| crystal | symmetry | theory | remark | result |
|---|---|---|---|---|
| Cd<sub>2</sub>SSe | #160 | Stillinger-Weber (force field) | - | volume of the conventional unit cell (hexagonal axes) 314.8 Å³; number of formula units Z 3; volume per atom 26.23 Å³ |
| Nb<sub>2</sub>CN | #141 | r²SCAN | - | volume of the conventional unit cell 176.5 Å³; number of formula units Z 4 |
| Cr<sub>2</sub>UO<sub>6</sub> | #162 | r2SCAN+U | - | volume of the conventional unit cell (9 atoms) 100.4 Å³; volume per atom 11.15 Å³ |
| wurtzite mercury sulfide | - | PET-OMat-S (machine-learned potential) | - | volume of the conventional unit cell (Z = 2) 108.1 Å³; volume per atom 27.01 Å³ |
| PdAg<sub>5</sub> | #65 | PET-OMAD-S (machine-learned potential) | - | volume of the conventional unit cell (Z = 2) 194.5 Å³ |
| Fe<sub>8</sub>NiPd<sub>3</sub> | #123 | r²SCAN | - | volume of the conventional unit cell 153.7 Å³; number of atoms in the cell 12 |
| Sc<sub>5</sub>HfN<sub>6</sub> | #12 | r²SCAN | - | volume of the conventional unit cell 273.1 Å³; number of atoms in the cell 24 |
| Ti<sub>3</sub>Mo<sub>2</sub>Al | #123 | r²SCAN | - | volume of the conventional unit cell (Z = 1) 95.99 Å³ |
| PdCo | R-3m | EAM (force field) | not the ground state | volume of the conventional unit cell (hexagonal axes, Z = 3) 79.26 Å³ |
| Ba3NiCu2 | P63/mmc | r²SCAN | - | volume of the conventional unit cell (Z = 2) 353.5 Å³ |
| Tl<sub>3</sub>OI | #166 | r2SCAN+rVV10 | - | volume of the conventional unit cell (hexagonal axes, 45 atoms) 1303 Å³; volume per atom 28.95 Å³ |
| Tl2ZnSe2 | P-4m2 | r2SCAN+rVV10 | - | volume of the conventional unit cell 132.9 Å³; number of formula units Z 1 |